First-principles data

DFT (PBEsol) run on diiron arsenide (space group P4/nmm) finished: unit cell volume = 73.67 Å³, number of atoms in the cell = 6
DFT (r2SCAN) run on Na3Cu4O8 (space group P-1) finished: conventional cell volume (Z = 1) = 176.7 Å³
DFT (PBE) run on ordered WGe0.2Si1.8 (space group Fmm2) finished: conventional cell volume (60 atoms) = 831.1 Å³, volume per atom = 13.85 Å³
DFT (PBEsol) run on boron thiophosphate (space group I-4) finished: unit-cell volume (Z = 2) = 222.0 Å³
DFT (PBE) run on RuCoNi (space group P3m1) finished: conventional cell volume (Z = 1) = 36.16 Å³, volume per atom = 12.05 Å³
r²SCAN+rVV10 run on KNa2InCl6 (space group R3) finished: unit cell volume (hexagonal axes, Z = 3) = 792.6 Å³
mBEEF run on lithium azide (space group R-3m) finished: unit cell volume (hexagonal axes) = 132.7 Å³, number of formula units Z = 3, volume per atom = 11.06 Å³
PET-OMAD-S (machine-learned potential) run on δ′-niobium nitride (space group P63/mmc) finished: unit-cell volume (4 atoms) = 41.80 Å³
DFT (r2SCAN) run on RbHClF (space group Cm) finished: unit cell volume (8 atoms) = 200.6 Å³, volume per atom = 25.07 Å³
DFT (r2SCAN) run on ordered In1.5Al0.5Te3 (space group Cm) finished: cell volume V = 824.8 Å³, number of atoms in the cell = 20
r²SCAN0 run on ZrO2 (space group C2/m) finished: volume of the conventional unit cell = 351.1 Å³, number of formula units Z = 8, volume per atom = 14.63 Å³
DFT (r2SCAN) run on TlBi3O4Br2 (space group Amm2) finished: unit cell volume (20 atoms) = 426.6 Å³
DFT (r2SCAN) run on perovskite gadolinium scandate finished: cell volume = 250.0 Å³, number of formula units Z = 4, volume per atom = 12.50 Å³
DFT (LDA) run on CdZnS2 (space group P3m1) finished: unit cell volume = 255.2 Å³, number of formula units Z = 3
PET-OMAD-S (machine-learned potential) run on Li3AuBr4 (space group I4/mmm) finished: unit cell volume = 335.9 Å³, number of atoms in the cell = 16
LDA+U run on calcium manganite (space group Cmcm) finished: cell volume V (20 atoms) = 313.1 Å³